DFT results

Mo4Bi2BaO16 in C2/c, No. 15; r²SCAN; volume: 14.6 Å³ per atom